[r2SCAN meta-GGA] cubic perovskite SrCoO₃: volume of the conventional unit cell (5 atoms) = 54.60 Å³
[vdW-DF2] YSi₂ (space group P6/mmm): unit cell volume (Z = 1) = 61.80 Å³
[DFT (PBEsol)] Tl₂FeF₅ (space group P4/mmm): unit cell volume (Z = 1) = 148.4 Å³, volume per atom = 18.55 Å³
[r2SCAN meta-GGA] Li4Sr3SnGeN6 (space group Cm): unit-cell volume (Z = 2) = 411.1 Å³